We ran PET-OMAD-S (machine-learned potential) on cadmium thiogallate (CdGa2S4) and found that its arithmetic mean of the Voigt and Reuss shear moduli is 22.51 GPa, its Hill Young's modulus E_H is 56.82 GPa, its stiffness matrix element C11 is 59.41 GPa, its stiffness matrix element C12 is 26.12 GPa, its stiffness matrix element C13 is 32.74 GPa and its stiffness matrix element C33 is 56.63 GPa.

We ran SevenNet-0 (machine-learned potential) on Ge6TeSe5 (Cm) and found that its arithmetic mean of the Voigt and Reuss shear moduli is 11.20 GPa, its Hill Young's modulus E_H is 29.70 GPa, its Poisson's ratio ν_H in the Hill approximation is 0.326, its speed of sound (longitudinal, polycrystalline) is 2.876 km/s, its isotropic aggregate V_S is 1.461 km/s and its θ_D from the mean sound velocity is 166.1 K.

When MgLiP (P4/nmm) is calculated with PET-OMat-S (machine-learned potential), the arithmetic mean of the Voigt and Reuss shear moduli is 45.66 GPa, the Hill Young's modulus E_H is 108.9 GPa, the stiffness matrix element C11 is 137.0 GPa, the stiffness matrix element C12 is 13.80 GPa, the stiffness matrix element C13 is 30.31 GPa and the stiffness matrix element C33 is 109.9 GPa.

When InGaAlSb3 (P3m1) is calculated with PET-MAD-S 1.6 (machine-learned potential), the arithmetic mean of the Voigt and Reuss shear moduli is 24.15 GPa, the Hill Young's modulus E_H is 61.79 GPa, the stiffness matrix element C11 is 82.74 GPa, the stiffness matrix element C12 is 29.97 GPa, the stiffness matrix element C13 is 25.68 GPa and the stiffness matrix element C33 is 92.18 GPa.

When ordered GaAs0.2Sb0.8 (I-4m2) is calculated with PET-MAD-S 1.6 (machine-learned potential), the arithmetic mean of the Voigt and Reuss shear moduli is 31.91 GPa, the Hill Young's modulus E_H is 79.38 GPa, the stiffness matrix element C11 is 99.16 GPa, the stiffness matrix element C12 is 18.18 GPa, the stiffness matrix element C13 is 37.01 GPa and the stiffness matrix element C33 is 81.72 GPa.

We ran PET-MAD-S 1.6 (machine-learned potential) on Fr5Br2I3 (C2/m) and found that its arithmetic mean of the Voigt and Reuss shear moduli is 4.73 GPa, its Hill Young's modulus E_H is 12.03 GPa, its Poisson's ratio ν_H in the Hill approximation is 0.272, its speed of sound (longitudinal, polycrystalline) is 1.765 km/s, its isotropic aggregate V_S is 0.988 km/s and its θ_D from the mean sound velocity is 85.19 K.

We ran rev-vdW-DF2 on TePCl (P3m1) (on the lattice of TeAsCl) and found that its arithmetic mean of the Voigt and Reuss shear moduli is 15.88 GPa, its Hill Young's modulus E_H is 37.42 GPa, its stiffness matrix element C11 is 68.89 GPa, its stiffness matrix element C12 is 11.12 GPa and its stiffness matrix element C13 is 8.19 GPa.

We ran LDA on Co2NiTe6 (P-31m) and found that its arithmetic mean of the Voigt and Reuss shear moduli is 29.61 GPa, its Hill Young's modulus E_H is 77.50 GPa, its stiffness matrix element C11 is 143.6 GPa, its stiffness matrix element C12 is 64.23 GPa, its stiffness matrix element C13 is 41.27 GPa and its stiffness matrix element C33 is 73.12 GPa.

We ran PET-MAD-S 1.6 (machine-learned potential) on CdHgTiSe4 (I-4) and found that its arithmetic mean of the Voigt and Reuss shear moduli is 12.97 GPa, its Hill Young's modulus E_H is 33.72 GPa, its stiffness matrix element C11 is 41.57 GPa, its stiffness matrix element C12 is 24.66 GPa, its stiffness matrix element C13 is 21.31 GPa and its stiffness matrix element C33 is 36.66 GPa.

We ran r²SCAN on K2NiF4-type K2MnF4 and found that its arithmetic mean of the Voigt and Reuss shear moduli is 20.62 GPa, its Hill Young's modulus E_H is 54.38 GPa, its stiffness matrix element C11 is 94.95 GPa, its stiffness matrix element C12 is 22.97 GPa, its stiffness matrix element C13 is 30.72 GPa and its stiffness matrix element C33 is 91.46 GPa.

When trigonal K2GeF6 is calculated with GGA-PBEsol, the arithmetic mean of the Voigt and Reuss shear moduli is 12.85 GPa, the Hill Young's modulus E_H is 33.74 GPa, the stiffness matrix element C11 is 62.22 GPa, the stiffness matrix element C12 is 21.86 GPa, the stiffness matrix element C13 is 14.87 GPa and the stiffness matrix element C33 is 47.11 GPa.

We ran PET-OMat-S (machine-learned potential) on MgCr3VSe8 (R3m) and found that its arithmetic mean of the Voigt and Reuss shear moduli is 21.05 GPa, its Hill Young's modulus E_H is 55.09 GPa, its stiffness matrix element C11 is 81.64 GPa, its stiffness matrix element C12 is 38.41 GPa, its stiffness matrix element C13 is 28.07 GPa and its stiffness matrix element C33 is 80.52 GPa.

When Ti4Au4Al3Tl (P-43m) is calculated with r²SCAN, the arithmetic mean of the Voigt and Reuss shear moduli is 54.72 GPa, the Hill Young's modulus E_H is 143.4 GPa, the mixing energy relative to TiAuAl and TiAuTl in the F-43m structure is -0.367 meV/atom, the Poisson's ratio ν_H in the Hill approximation is 0.310, the speed of sound (longitudinal, polycrystalline) is 4.683 km/s and the isotropic aggregate V_S is 2.455 km/s.

When ZrCdAl2 (P4/mmm) is calculated with MACE-MPA-0 (machine-learned potential), the arithmetic mean of the Voigt and Reuss shear moduli is 60.19 GPa, the Hill Young's modulus E_H is 149.5 GPa, the stiffness matrix element C11 is 155.8 GPa, the stiffness matrix element C12 is 69.32 GPa, the stiffness matrix element C13 is 64.53 GPa and the stiffness matrix element C33 is 160.7 GPa.

When MgLaPtAu (R3m) is calculated with PET-MAD-S 1.6 (machine-learned potential), the arithmetic mean of the Voigt and Reuss shear moduli is 29.48 GPa, the Hill Young's modulus E_H is 78.17 GPa, the stiffness matrix element C11 is 119.8 GPa, the stiffness matrix element C12 is 57.75 GPa, the stiffness matrix element C13 is 55.22 GPa and the stiffness matrix element C33 is 100.2 GPa.

We ran SevenNet-0 (machine-learned potential) on VFe2Si (F-43m) and found that its arithmetic mean of the Voigt and Reuss shear moduli is 17.64 GPa, its Hill Young's modulus E_H is 50.72 GPa, its stiffness matrix element C11 is 143.6 GPa, its stiffness matrix element C12 is 133.3 GPa, its stiffness matrix element C44 is 37.55 GPa and its highest Gamma-point phonon wavenumber of the calculated cell is 307.5 cm^-1.

When HfPtSn2S8 (C2/m) is calculated with MACE-MPA-0 (machine-learned potential), the arithmetic mean of the Voigt and Reuss shear moduli is 22.06 GPa, the Hill Young's modulus E_H is 56.09 GPa, the Poisson's ratio ν_H in the Hill approximation is 0.271, the speed of sound (longitudinal, polycrystalline) is 3.675 km/s, the isotropic aggregate V_S is 2.060 km/s and the θ_D from the mean sound velocity is 239.7 K.

When KNaGe2As2 (P3m1) is calculated with PET-OMAD-S (machine-learned potential), the arithmetic mean of the Voigt and Reuss shear moduli is 19.76 GPa, the Hill Young's modulus E_H is 49.26 GPa, the stiffness matrix element C11 is 67.75 GPa, the stiffness matrix element C12 is 20.03 GPa, the stiffness matrix element C13 is 18.33 GPa and the stiffness matrix element C33 is 47.07 GPa.

We ran r²SCAN on Cs2LuScTe4 (R-3m) and found that its arithmetic mean of the Voigt and Reuss shear moduli is 18.63 GPa, its Hill Young's modulus E_H is 46.52 GPa, its stiffness matrix element C11 is 55.38 GPa, its stiffness matrix element C12 is 15.74 GPa and its stiffness matrix element C13 is 18.83 GPa.

We ran PET-OMat-S (machine-learned potential) on Ba2ZrFeO6 (Fm-3m) and found that its arithmetic mean of the Voigt and Reuss shear moduli is 31.27 GPa, its Hill Young's modulus E_H is 84.76 GPa, its stiffness matrix element C11 is 104.1 GPa, its stiffness matrix element C12 is 94.23 GPa, its stiffness matrix element C44 is 81.99 GPa and its Poisson's ratio ν_H in the Hill approximation is 0.355.

When Ni3Ag3Sn2 (P-6m2) is calculated with SevenNet-l3i5 (machine-learned potential), the arithmetic mean of the Voigt and Reuss shear moduli is 27.39 GPa, the Hill Young's modulus E_H is 75.89 GPa, the stiffness matrix element C11 is 144.7 GPa, the stiffness matrix element C12 is 92.95 GPa, the stiffness matrix element C13 is 90.41 GPa and the stiffness matrix element C33 is 158.1 GPa.

We ran MACE-MPA-0 (machine-learned potential) on ScZrFeSiGe (Cm) and found that its arithmetic mean of the Voigt and Reuss shear moduli is 70.28 GPa, its Hill Young's modulus E_H is 177.3 GPa, its highest Gamma-point phonon wavenumber of the calculated cell is 408.5 cm^-1, its mixing energy relative to ScZrFeGe2 and ScZrFeSi2 in the C2/m structure is 6.591 meV/atom, its Poisson's ratio ν_H in the Hill approximation is 0.262 and its speed of sound (longitudinal, polycrystalline) is 6.080 km/s.

When CuInS2 (R3m) is calculated with GGA-PBEsol, the arithmetic mean of the Voigt and Reuss shear moduli is 22.77 GPa, the Hill Young's modulus E_H is 61.71 GPa, the stiffness matrix element C11 is 112.8 GPa, the stiffness matrix element C12 is 58.44 GPa, the stiffness matrix element C13 is 43.14 GPa and the stiffness matrix element C33 is 124.5 GPa.

When K4Pt2TeSe3 (Cm) is calculated with PET-OMAD-S (machine-learned potential), the arithmetic mean of the Voigt and Reuss shear moduli is 13.25 GPa, the Hill Young's modulus E_H is 34.33 GPa, the highest Gamma-point phonon wavenumber of the calculated cell is 208.9 cm^-1, the mixing energy relative to K2PtTe2 and K2PtSe2 in the Immm structure is 9.116 meV/atom, the Poisson's ratio ν_H in the Hill approximation is 0.295 and the speed of sound (longitudinal, polycrystalline) is 2.895 km/s.